Simulation summary

YMnScGaO6 (P31m), transition: either | HSE06 fit to orders | Curie-Weiss temperature by the fit to orders in HSE06 -430 K